First-principles data

Ba2Au5Zn5 in Amm2 was studied in r2SCAN, where its mean atoms-in-molecules (AIM) basin volume for Ba equals 26.4 Å³, its mean atoms-in-molecules (AIM) basin volume for Au equals 25.7 Å³ and its mean atoms-in-molecules (AIM) basin volume for Zn equals 14.4 Å³.

Pd2SnS3 in P-3m1 was studied in r2SCAN, where its mean atoms-in-molecules (AIM) basin volume for Pd equals 16.6 Å³, its mean atoms-in-molecules (AIM) basin volume for Sn equals 20.4 Å³ and its mean atoms-in-molecules (AIM) basin volume for S equals 20.9 Å³.

K4ReO5 in I4 was studied in r2SCAN, where its mean atoms-in-molecules (AIM) basin volume for K equals 19.9 Å³, its mean atoms-in-molecules (AIM) basin volume for Re equals 11.7 Å³ and its mean atoms-in-molecules (AIM) basin volume for O equals 17.0 Å³.

Cs2CuCl2F4 in I4/mmm was studied in r2SCAN, where its mean atoms-in-molecules (AIM) basin volume for Cs equals 33.0 Å³, its mean atoms-in-molecules (AIM) basin volume for Cu equals 9.6 Å³, its mean atoms-in-molecules (AIM) basin volume for Cl equals 24.9 Å³ and its mean atoms-in-molecules (AIM) basin volume for F equals 15.4 Å³.

Mn3Pd12Ga in P4/mmm was studied in r2SCAN, where its mean atoms-in-molecules (AIM) basin volume for Mn equals 10.8 Å³, its mean atoms-in-molecules (AIM) basin volume for Pd equals 16.0 Å³ and its mean atoms-in-molecules (AIM) basin volume for Ga equals 11.9 Å³.

Within r2SCAN+rVV10, Sr2ZnBi2 in Pbcm is found to have a mean atoms-in-molecules (AIM) basin volume for Sr of 21.6 Å³, a mean atoms-in-molecules (AIM) basin volume for Zn of 21.6 Å³ and a mean atoms-in-molecules (AIM) basin volume for Bi of 51.1 Å³.

Within r2SCAN, Ba2ErNbO6 in Fm-3m is found to have a mean atoms-in-molecules (AIM) basin volume for Ba of 22.8 Å³, a mean atoms-in-molecules (AIM) basin volume for Er of 12.1 Å³, a mean atoms-in-molecules (AIM) basin volume for Nb of 8.7 Å³ and a mean atoms-in-molecules (AIM) basin volume for O of 13.8 Å³.

RbTlAg2Cl6 in R3 was studied in r2SCAN+rVV10, where its mean atoms-in-molecules (AIM) basin volume for Rb equals 27.7 Å³, its mean atoms-in-molecules (AIM) basin volume for Tl equals 18.4 Å³, its mean atoms-in-molecules (AIM) basin volume for Ag equals 19.8 Å³ and its mean atoms-in-molecules (AIM) basin volume for Cl equals 29.7 Å³.

Within r2SCAN+U, Na3NiOs2O9 in P-3m1 is found to have a mean atoms-in-molecules (AIM) basin volume for Na of 8.5 Å³, a mean atoms-in-molecules (AIM) basin volume for Ni of 8.1 Å³, a mean atoms-in-molecules (AIM) basin volume for Os of 9.5 Å³ and a mean atoms-in-molecules (AIM) basin volume for O of 13.0 Å³.

LaCrSbO6 in Cc was studied in r2SCAN+U, where its mean atoms-in-molecules (AIM) basin volume for La equals 19.3 Å³, its mean atoms-in-molecules (AIM) basin volume for Cr equals 6.8 Å³, its mean atoms-in-molecules (AIM) basin volume for Sb equals 9.0 Å³ and its mean atoms-in-molecules (AIM) basin volume for O equals 14.2 Å³.

NiRhPd4 in C2/m was studied in r2SCAN, where its mean atoms-in-molecules (AIM) basin volume for Ni equals 11.1 Å³, its mean atoms-in-molecules (AIM) basin volume for Rh equals 15.0 Å³ and its mean atoms-in-molecules (AIM) basin volume for Pd equals 14.9 Å³.

Hf2MoCu in Fm-3m was studied in r2SCAN, where its mean atoms-in-molecules (AIM) basin volume for Hf equals 15.0 Å³, its mean atoms-in-molecules (AIM) basin volume for Mo equals 23.0 Å³ and its mean atoms-in-molecules (AIM) basin volume for Cu equals 16.7 Å³.